{"compound": "orthorhombic zirconium silver carbide (Zr2AgC)", "space_group": "No. 63", "method": "DFT (r2SCAN)", "cell volume (16 atoms) [Å³]": 270.1, "volume per atom [Å³]": 16.88}
{"compound": "tetragonal ordered In0.625Sc0.375N", "space_group": "No. 111", "method": "DFT-PBEsol", "volume of the conventional unit cell (16 atoms) [Å³]": 240.1}
{"compound": "rhombohedral Rb2Ge2O5", "space_group": "No. 155", "method": "DFT (r2SCAN)", "cell volume V (hexagonal axes) [Å³]": 526.0, "number of formula units Z": 3, "volume per atom [Å³]": 19.48}
{"compound": "Ba5AgZn4", "space_group": "P4/mmm", "method": "PET-OMat-S (machine-learned potential)", "unit cell volume [Å³]": 351.2, "number of atoms in the cell": 10}
{"compound": "rhombohedral CdIn2GeO6", "space_group": "No. 148", "method": "DFT (r2SCAN)", "conventional cell volume (hexagonal axes, Z = 3) [Å³]": 362.5}
{"compound": "monoclinic C6H8N2O3", "space_group": "No. 15", "method": "PET-OMAD-S+D3(BJ) (machine-learned potential)", "volume of the unit cell (152 atoms) [Å³]": 1299}
{"compound": "LiTiPt2", "space_group": "P4/mmm", "method": "DFT-PBEsol", "unit-cell volume [Å³]": 56.28, "number of formula units Z": 1}
{"compound": "monoclinic KSbS2", "space_group": "No. 15", "method": "DFT (r2SCAN)", "cell volume V [Å³]": 477.6, "number of formula units Z": 4}
{"compound": "orthorhombic bismuth indium tungsten oxide (BiInWO6)", "space_group": "No. 29", "method": "r2SCAN+rVV10", "volume of the conventional unit cell [Å³]": 462.2, "number of formula units Z": 4}
{"compound": "trigonal Ga4Te2SeS", "space_group": "No. 156", "method": "MACE-MPA-0+D3(BJ) (machine-learned potential)", "cell volume V [Å³]": 210.9, "number of formula units Z": 1, "volume per atom [Å³]": 26.36}
{"compound": "tetragonal bismuth tantalum niobium oxide (Bi4Ta6Nb12O13)", "space_group": "No. 99", "method": "DFT (r2SCAN)", "cell volume V [Å³]": 552.6, "number of formula units Z": 1}
{"compound": "Hf2ZrIn", "space_group": "P4/mmm", "method": "hybrid DFT (HSE06)", "unit cell volume (Z = 1) [Å³]": 90.72}
{"compound": "tetragonal intermetallic TiTaSn", "space_group": "No. 139", "method": "DFT (r2SCAN)", "unit cell volume [Å³]": 233.7, "number of atoms in the cell": 12}
{"compound": "trigonal Mg4InPSe4", "space_group": "No. 156", "method": "r2SCAN+rVV10", "cell volume V (Z = 8) [Å³]": 1710}
{"compound": "trirutile zinc tantalate", "method": "r2SCAN0", "unit-cell volume [Å³]": 203.4, "number of atoms in the cell": 18}
{"compound": "tetragonal intermetallic SmZn2Al2", "space_group": "No. 139", "method": "DFT (r2SCAN)", "conventional cell volume (10 atoms) [Å³]": 185.8}
{"compound": "monoclinic intermetallic BaPd2Ga2", "space_group": "No. 15", "method": "DFT (r2SCAN)", "volume of the unit cell [Å³]": 446.2, "number of formula units Z": 4}
{"compound": "monoclinic sodium nickel zinc oxide (Na2NiZnO4)", "space_group": "No. 10", "method": "DFT (r2SCAN)", "conventional cell volume [Å³]": 80.34, "number of formula units Z": 1}
{"compound": "monoclinic barium gallium molybdenum sulfide (BaGa2MoS6)", "space_group": "No. 4", "method": "DFT (r2SCAN)", "unit cell volume (Z = 8) [Å³]": 2033, "volume per atom [Å³]": 25.41}
{"compound": "trigonal Ga5AlP2Sb4", "space_group": "No. 156", "method": "r2SCAN50", "conventional cell volume [Å³]": 302.7, "number of atoms in the cell": 12}
{"compound": "MoNi3", "space_group": "R-3m", "method": "EAM (force field)", "conventional cell volume (hexagonal axes) [Å³]": 149.0, "number of atoms in the cell": 12}
{"compound": "orthorhombic SrTiSi2O7", "space_group": "No. 63", "method": "DFT (r2SCAN)", "unit cell volume (44 atoms) [Å³]": 548.2, "volume per atom [Å³]": 12.46}
{"compound": "tetragonal In2PAs", "space_group": "No. 115", "method": "SevenNet-l3i5 (machine-learned potential)", "unit cell volume [Å³]": 112.1, "number of formula units Z": 1}
{"compound": "monoclinic lithium uranium zirconium nitride (Li4UZrN4)", "space_group": "No. 10", "method": "DFT (r2SCAN)", "conventional cell volume (Z = 1) [Å³]": 108.8}